First-principles data

| crystal | space group | case | functional | remark | result | experimental value |
|---|---|---|---|---|---|---|
| Ba3In2As3P | C2 | at 2 GPa | HSE | - | calculated band-gap energy 1.55 eV | - |
| ordered Ga0.2Al0.8Sb | Imm2 | Mg_Ga defect, at the allowed chemical potentials that minimize its formation energy | r²SCAN+rVV10 with HSE06 band edges | - | charge-state 0 formation energy (E_F at the VB maximum) 0.94 eV; charge-state -1 formation energy (E_F at the VB maximum) 0.97 eV | - |
| C6H16BrN | P21 | - | r²SCAN+rVV10 | - | hull distance 50 meV per atom; cohesion energy 4.01 eV/atom; mass density 1.44 g cm⁻³ | - |
| titanium chromium silicide (TiCrSi2) | Pbam | - | r²SCAN | - | volume per atom 13.3 A^3/atom | - |
| Ce4UO10 | I4/m | - | HSE | - | max abs(m) in U atomic spheres 0.89 μ_B; max abs(m) in Ce atomic spheres 0.49 μ_B | - |
| HoAgSn | P63mc | 119Sn Mössbauer spectrum | r²SCAN | - | δ(Sn) relative to CaSnO3 or SnO2 1.68 mm/s; quadrupolar splitting for Sn -0.48 mm/s; electric field gradient (EFG) V_zz at tin nuclei 5.85 ×10²¹ V/m²; quadrupole asymmetry parameter for tin 0.00 | - |
| 4H-SiC | P63mc | S on C's site next to vanadium (V, which isn't a vacancy) on Si's site | HSE | - | ε(3+/2+) − E_v 0.21 eV; E_c − ε(3+/2+) 2.93 eV; ε(2+/+) − E_v 0.95 eV; E_c − ε(2+/+) 2.19 eV; ε(+/0) − E_v 2.80 eV; donor ionization energy (+/0) 0.34 eV | - |
| barium plutonium chloride (BaPuCl6) | R-3 | - | r²SCAN+rVV10 shifted to the HSE06 gap | - | ordinary-ray index of refraction at a wavelength of 589 nm 1.80; n (E ∥ c, λ = 589 nm) 1.84 | - |
| lead mercury sulfide (PbHgS2) | C2/m | - | r²SCAN+rVV10 | - | mass density 8.403 g cm⁻³; mean nearest-neighbour distance 2.783 angstrom; unit cell dimension a 7.126 angstrom; unit cell dimension b 4.022 angstrom; lattice constant c 6.983 angstrom; angle between the a and c axes of the conventional cell 111.3 degrees | - |
| Ag3PSe4 | P-43n | - | r²SCAN | has imaginary modes | wavenumber of the most imaginary phonon mode -19 1/cm; maximum phonon frequency 412 1/cm | - |
| Ga2SnBi2 | I4/mmm | - | r²SCAN+rVV10 | - | ρλ figure of merit along the worst transport axis 12.2 ×10⁻¹⁶ Ω m² | - |
| BaAg2SbAs | P4/nmm | - | r²SCAN+rVV10 | - | average Bader volume of Ba 26.8 Å^3; average Bader volume of Ag 21.4 Å^3; average Bader volume of Sb 31.1 Å^3; average Bader volume of As 24.0 Å^3 | - |
| intermetallic ScFeIr | Imma | - | r²SCAN | - | volume-specific absorption cross-section σ_abs/V of a small sphere in H₂O (400–700 nm) 13 μm²/μm³; volume-specific absorption cross-section σ_abs/V of a small sphere in H₂O (700–1350 nm) 4.6 μm²/μm³ | - |
| L12 LuGa3 | - | - | r²SCAN | - | highest phonon energy ħω_max 24 meV | - |
| CaFeTeO6 | P312 | - | r²SCAN+U | Force constants that were fitted to randomly displaced supercells do give a clearly imaginary mode, which these waves may have missed | maximum phonon frequency 734 1/cm; ω_LO,max at Γ 733 1/cm; phonon band center 380 1/cm; Debye temperature θ_D from the average phonon frequency 729 K; max. phononic bandgap width 24 1/cm; E_ZPE 70.7 meV per atom | - |
| intermetallic Ba4Bi3 | I-43d | - | r²SCAN+rVV10 | - | ε″ (interband, 3 eV) 7.0; ε″ (interband, 5 eV) 8.1 | - |
| Al4GeO8 | C2/m | - | GGA-PBEsol | without LO-TO splitting | highest phonon wavenumber at q = 0 (without LO–TO splitting) 877 1/cm | - |
| silver gold selenide (AgAuSe4) | P2/c | temp. 600 K | r²SCAN | - | phonon frequency below which 50% of the heat is carried 24 1/cm; phonon frequency below which 90% of the heat is carried 62 1/cm | - |
| amorphous 39.8Ta2O5-43.8TiO2-12.5Al2O3-3.9Nb2O5 (mol%) | - | - | r²SCAN with HSE06's shift | a learned potential made the glass | calculated Tauc band gap 4.370 eV; refractive index (633 nm) 2.116 | - |
| BaLaSi4N7 | P63mc | - | r²SCAN | - | average electron effective mass 0.46 mₑ | - |
| Ti2CSb | P63/mmc | - | r²SCAN | - | bandgap calculated with spin–orbit coupling (SOC) 0.00 eV | - |
| titanium rhodium platinum silicide (Ti2RhPtSi2) | P-6m2 | with the lattice vectors of Ti2RhPtGa2 | r²SCAN | without LO-TO splitting | highest phonon wavenumber at q = 0 (without LO–TO splitting) 301 1/cm | - |
| sodium indium sulfide (NaInS2) | R3m | - | M06-SX | - | calculated min. direct gap 3.131 eV | - |
| SrMg | C2/m | - | r²SCAN | - | ε_1 at 633 nm -9.4; imaginary part of the dielectric function at 633 nm 7.1 | - |
| Y2V2O7 | Fd-3m | - | HSE | - | magnetic moment per atom 0.18 μ_B/atom | - |
| orthorhombic yttrium fluoride | - | Zn_i diffusion, charge state +2 | RPA+ on HSE06's orbitals | this method missed its lab check | [0 1 0] migration barrier 1.52 eV | - |
| NaMgH3 | P63/mmc | - | HSE | - | calculated smallest direct gap 4.31 eV | - |
| CsScS2O8 | P-3m1 | - | r²SCAN | - | minimum optical phonon frequency ω_min at the Γ point (imaginary modes negative) -80.85 1/cm; average ε_∞ 2.485; polarization-averaged long-wavelength refractive index 1.576; optical birefringence (extraordinary minus ordinary) -0.038 | CsScS2O8 (trigonal, anhydrous alum type, P321): refractive index = 1.558 (single crystal, at 589 nm, in the basal plane) |
| La2TeF4 | R-3m | at 300 K | r²SCAN | - | lattice component of thermal conductivity (κ_l) 2.8 W/m·K; κ_lat without phonon-isotope scattering 2.8 W/m·K; lattice thermal conductivity at a grain size of 100 nm 2.2 W/m·K; lattice thermal diffusivity 1.3 mm²/s; isochoric heat capacity per unit volume 2.10 MJ/(m³ K); heat-capacity-weighted anharmonic linewidth (% of frequency) 3.4 | - |
| sodium thallium aluminum bromide (NaTl2AlBr6) | P-3m1 | - | r²SCAN+rVV10 | - | absolute value of the nuclear quadrupole coupling constant of bromine 136 MHz; highest Br NQR frequency 69.0 MHz | - |
| tetragonal TiAlN2(001) [rock salt (100)] on orthorhombic Zn2SnO4(010) [spinel (110)] | - | - | r²SCAN+rVV10 | this method failed a lab check: work of separation | work of separation (WoS) 3.67 J m⁻² | - |
| barium yttrium oxide (Ba2Y2O5) | C2/m | hole trapped by its own lattice distortion | r²SCAN | - | energy gain of the trapped state over the delocalized state 0.54 eV; level energy relative to the VBM (E − E_VBM) 1.47 eV; structural distortion energy ΔE_dist 0.93 eV; barrier height for site-to-site hopping 0.24 eV | - |